Simulation summary

According to DFT (PBEsol), rutile SnO2 (-4.5% biaxial strain in the (001) plane) has an εzz (z normal to the (001) plane) of 3.820 %. According to DFT (PBE), ordered MgS0.25Te0.75 in P-4m2 (+0.75% biaxial strain in the (001) plane) has an εzz (z normal to the (001) plane) of -1.128 %. At the DFT (PBEsol) level, SnPb2S2Se in I4/mmm (+1.5% biaxial strain in the (001) plane) shows an εzz (z normal to the (001) plane) of -0.295 %. At the DFT (PBEsol) level, GaAlSb2 in P-4m2 (+2.25% biaxial strain in the (001) plane) shows an εzz (z normal to the (001) plane) of -2.222 %. According to DFT (PBEsol), AlBAs2 in P-4m2 (+1% biaxial strain in the (001) plane) has an εzz (z normal to the (001) plane) of -0.665 %. At the DFT (PBEsol) level, ordered Ga0.5Al0.5P in P-4m2 (-1% biaxial strain in the (001) plane) (remark: doubtful) shows an εzz (z normal to the (001) plane) of 0.962 %. According to DFT (PBEsol), beta-Sn in I41/amd (+1% biaxial strain in the (001) plane) has an εzz (z normal to the (001) plane) of -0.659 %. At the DFT (PBEsol) level, ordered In0.5Ga0.5Te in I4/mcm (+3.6% biaxial strain in the (001) plane) shows an εzz (z normal to the (001) plane) of -1.801 %.